## Mg₂HfIn (space group #123)
r2SCAN meta-GGA results
density of states at the Fermi level: 0.40 per eV per atom

## Hf₂FeIn (space group #123)
OFR2 results
magnetic moment per atom: 0.20 μB/atom

## SrZr(BO₃)₂ (space group #148)
r2SCAN shifted to the HSE06 gap results
E_onset (direct absorption, α = 1/μm): 6.51 eV
calculated E_onset − E_g: 0.02 eV
E_onset (direct absorption, α = 10/μm): 6.79 eV
linear absorption coefficient (direct transitions, 589 nm): 0.00 per μm
ideal solar conversion efficiency of a 0.5 micron thick PV cell without phonon-assisted absorption: 0.0 %

## I-42d CuAlSe2(110) on Fd-3m Si(110)
r2SCAN+rVV10 with HSE06 band edges results
remark: not checked against measurements
band offset VBM(film) − VBM(substrate): -0.78 eV

## VP2O7 (space group P21)
r2SCAN+U results
remark: the magnetic order is undecided
largest atomic magnetic moment: 0.82 μB
magnetization: 0.09 T
min(E_non-FM) − E_FM: 0.0 meV per magnetic atom

## BaB₂Se₄ (space group #9), T = 300 K
r2SCAN+rVV10 results
frequency at which the normalised accumulated lattice thermal conductivity for 100 nm crystallites reaches 50%: 38 cm⁻¹
frequency at which the normalised accumulated lattice thermal conductivity for 100 nm crystallites reaches 90%: 207 cm⁻¹

## La₂Pd₄Sn₃Si (space group #115)
r2SCAN meta-GGA results
V/N: 21.7 A^3/atom

## InTa on amorphous Al2O3
r2SCAN meta-GGA results
remark: a learned potential made the glass
workfunction of the detached gate metal: 4.17 eV
work of separation W_sep without relaxation: 0.541 J/m^2